{"compound": "Ca2ZnAsN", "space_group": "P21/m", "method": "Boltzmann equation in the hybrid HSE06", "coherence (tunnelling) conductivity normalised to total κL at 300 K (HSE06 + BTE) [%]": 4.86, "max/min LTC anisotropy at 300 K (DFT-HSE06 + BTE)": 1.81, "HSE06 Boltzmann-transport lattice thermal conductivity κl along the poorest-conducting direction at 300 K [W/mK]": 2.66, "mode-averaged relative phonon linewidth ⟨Γ/ω⟩ (HSE06 + BTE, 300 K) [%]": 2.27, "mean phonon thermal conductivity at 300 K from Boltzmann transport with the HSE06 hybrid functional [W/mK]": 3.83, "directionally averaged HSE06 κL at 300 K with 50 nm grains [W/mK]": 2.1}
{"compound": "CuZn2V2O8", "space_group": "P-1, triclinic", "method": "Boltzmann equation in the hybrid HSE06", "coherence (tunnelling) conductivity normalised to total κL at 300 K (HSE06 + BTE) [%]": 6.36, "mode-averaged relative phonon linewidth ⟨Γ/ω⟩ (HSE06 + BTE, 300 K) [%]": 2.54}
{"compound": "Gd3AlO", "space_group": "Pm-3m", "method": "Boltzmann equation in the hybrid HSE06", "coherence (tunnelling) conductivity normalised to total κL at 300 K (HSE06 + BTE) [%]": 1.14, "mode-averaged phonon linewidth normalized by frequency at 300 K with the HSE06 hybrid functional [%]": 0.8}